First-principles data

Sr2Au7In (P-4m2) was studied in r2SCAN meta-GGA, where its hull distance equals 39 meV per atom, its cohesive energy per atom equals 3.53 eV per atom, its N(E_F) equals 0.38 per eV per atom, its bare linear specific-heat coefficient γ_b equals 8.9 mJ/(mol K²), its density equals 12.02 g cm⁻³ and its DFT+SOC formation energy equals -0.537 eV per atom.

orthorhombic As1 H1 K2 (Cmcm) was studied in r2SCAN, harmonic, where its high-to-low edge ratio of the lowest-lying vibrational band gap at the r2SCAN level (1 if no gap opens) equals 2.35, its DFT-r2SCAN zero point energy equals 56.1 meV per atom and its harmonic vibrational entropy at 298 K from r2SCAN equals 148.0 J/(mol K).

double perovskite Lu2NiMnO6 was studied in r2SCAN+U, where its C_V,m at 50 K equals 29 J/(mol K), its C_V,m at 100 K equals 74 J/(mol K), its C_V,m at 200 K equals 150 J/(mol K), its C_V,m at 298 K equals 192 J/(mol K), its C_V,m at 600 K equals 232 J/(mol K) and its C_V,m at 1000 K equals 243 J/(mol K).

tetragonal Ga5 Mn2 Y1 (I4/mmm) was studied in r2SCAN meta-GGA, where its hull distance equals 54 meV per atom, its cohesive energy per atom equals 3.47 eV per atom, its N(E_F) equals 0.27 per eV per atom, its bare linear specific-heat coefficient γ_b equals 5.12 mJ/(mol K²) and its density equals 6.81 g cm⁻³.

Within PBEsol+DMFT, tetragonal Ga1 Ni2 Pd1 (P4/mmm) (+1.6% equibiaxial strain in (110)) is found to have an electronic heat capacity coefficient of 27.600 mJ/(mol K²).

Within r2SCAN meta-GGA, tetragonal Al8 Cu4 Hf1 (I4/mmm) is found to have a hull distance of 48 meV per atom, a cohesive energy per atom of 4.15 eV per atom, a N(E_F) of 0.27 per eV per atom, a bare linear specific-heat coefficient γ_b of 8.2 mJ/(mol K²), a density of 5.76 g cm⁻³ and a DFT+SOC formation energy of -0.251 eV per atom.

Within r2SCAN meta-GGA, monoclinic Al3 Cu7 Y2 (P2/m) is found to have a hull distance of 0.0 meV per atom, a cohesive energy per atom of 4.25 eV per atom, a N(E_F) of 0.41 per eV per atom, a bare linear specific-heat coefficient γ_b of 11.5 mJ/(mol K²) and a density of 6.34 g cm⁻³.

monoclinic Ba1 Cu1 O3 Sr1 (C2/c) was studied in PBEsol+DMFT, where its electronic heat capacity coefficient equals 0.744 mJ/(mol K²).